Simulation summary

Q: What does r2SCAN give for tetragonal Hf4Ti2SbAs2 [I-4m2]?
A: The formation energy from the elements is -0.78 eV/atom.

Q: What does r2SCAN with independent particles and HSE06's gap, where absorption reaches 1 per μm give for monoclinic LiNbMoO6 [Pc] (remark: by direct transitions alone, 0.65 eV above the indirect gap)?
A: The photon energy at which the absorption coefficient reaches 1 μm⁻¹ is 3.99 eV.

Task: estimate the PBEsol+D3(BJ) result for rhombohedral AlBAs2 [R3m] (biaxially strained by +0.8% in the (0001) plane).
Answer: total energy per atom referenced to zero strain 1.220 meV per atom and mean biaxial stress (tension positive) 1.501 GPa

Q: What does r2SCAN+rVV10 give for orthorhombic Mg2RuH4 [Cmcm]?
A: The crystallographic density Dx is 3.69 g cm⁻³, the energy relative to competing phases is -30 meV per atom and the cohesive energy per atom is 3.20 eV/atom.